Computed values

| Crystal | Space group | Functional | Result |
|---|---|---|---|
| Ni2Cu3Zn3 | Pmmm | r2SCAN | cell volume 93.92 Å³; number of atoms in the cell 8 |
| Ba3AsClBr2 | P4/mmm | TM | cell volume 276.3 Å³; number of atoms in the cell 7 |
| K3TaBi2O9 | P4/mmm | PET-OMat-S (machine-learned potential) | unit cell volume (Z = 1) 221.3 Å³ |
| InBiTe2 | R3m | HSE06 | unit cell volume (hexagonal axes, 12 atoms) 421.9 Å³ |
| In3IrO6 | R-3 | MACE-MPA-0 (machine-learned potential) | cell volume V (hexagonal axes) 781.6 Å³; number of formula units Z 6 |
| CaCdBe(SO4)F4 | I-4m2 | r2SCAN | volume of the conventional unit cell (Z = 2) 289.4 Å³; volume per atom 12.06 Å³ |
| Cd2BaP2 | I4/mmm | vdW-DF3-opt2 | unit-cell volume 244.1 Å³; number of formula units Z 2 |
| CsRbAgInCl6 | F-43m | PBEsol | unit cell volume 1108 Å³; number of formula units Z 4 |
| Sn2CdTe3 | Fmmm | PET-OMat-S (machine-learned potential) | conventional cell volume (24 atoms) 756.4 Å³ |
| Ga3AlAs3Sb | Cm | PBEsol | volume of the unit cell 386.2 Å³; number of formula units Z 2 |
| InAlSe3 | R32 | PBE+D3 | conventional cell volume (hexagonal axes) 696.7 Å³; number of atoms in the cell 30 |
| ZnCd5Se5Te | Cm | PBEsol | unit-cell volume 673.9 Å³; number of atoms in the cell 24; volume per atom 28.08 Å³ |